{"compound": "Zr3W2", "space_group": "I4/mmm", "system": "constrained to the Ta3W2 lattice", "method": "PET-MAD-S 1.6 (machine-learned potential)", "C44 [GPa]": 40.03, "Voigt-Reuss-Hill Poisson ratio ν_VRH": 0.456}
{"compound": "InAl5Sb6", "space_group": "P3m1", "method": "PET-OMAD-S (machine-learned potential)", "remark": "without LO-TO splitting", "ω_max(Γ) [cm-1]": 317}
{"compound": "ScTi2ZnN", "space_group": "P4/mmm", "method": "DFT-r2SCAN", "density of states at the Fermi level [per eV per atom]": 0.48}
{"compound": "BaSr2NiO4", "space_group": "C2/c", "system": "at a pressure of 7.5 GPa", "method": "DFT-HSE06", "lowest ω_opt(Γ) (< 0 if imaginary) [cm-1]": -406.6}
{"compound": "C22H18CoN2O10", "space_group": "P-1", "method": "r2SCAN+rVV10", "44 component of the elastic stiffness tensor in Voigt notation [GPa]": 46.0, "55 component of the elastic stiffness tensor in Voigt notation [GPa]": 8.6, "66 component of the elastic stiffness tensor in Voigt notation [GPa]": 8.1, "14 component of the elastic stiffness tensor in Voigt notation [GPa]": -0.1, "15 component of the elastic stiffness tensor in Voigt notation [GPa]": 0.6, "16 component of the elastic stiffness tensor in Voigt notation [GPa]": 1.1}
{"compound": "Bi2NiO4", "space_group": "P4/ncc", "method": "DFT-HSE06", "formation energy [eV/atom]": -1.17}
{"compound": "Cs2Rb3SrBr6", "space_group": "C2/m", "method": "r2SCAN+rVV10", "cesium electric field gradient (V_zz) [×10²¹ V/m²]": 3.07, "Cs-site field-gradient asymmetry parameter": 0.31, "magnitude of C_Q(Cs) [MHz]": 0.255, "frequency of the uppermost Cs NQR line [MHz]": 0.054, "strontium electric field gradient (V_zz) [×10²¹ V/m²]": -0.93, "Sr-site field-gradient asymmetry parameter": 0.07}
{"compound": "ScAl3AsS3", "space_group": "Immm", "method": "DFT-PBEsol", "mean density of states in a window of roughly ±0.4 eV centred on E_F [states/eV per atom]": 0.504, "max. Γ phonon freq. (computed cell) [cm-1]": 320.8}